Calculated properties

Calculations on Mo2CSi (Pmm2) with PET-MAD-S 1.6 (machine-learned potential) yield an incompressibility of 231 GPa.
With DFT (r2SCAN), we obtain for Y2Ni3Si (R-3m) an incompressibility of 127 GPa.
Calculations on the Sr-Ag-Sn compound Sr2AgSn3 (Cm) with DFT (r2SCAN) yield an incompressibility of 44 GPa.
With DFT (r2SCAN), we obtain for the Sr-Mg-Rh compound Sr3MgRh3 (Cmcm) an incompressibility of 53 GPa.